First-principles data

La5Ni2As (space group P21/c) by r²SCAN → atomic volume 27.2 Å^3/atom
amorphous La58Hf33Al9 oxide by r²SCAN with HSE06's shift (remark: a learned potential made the glass) → calculated band gap energy by the Tauc method 5.375 eV, n at 633 nm 2.039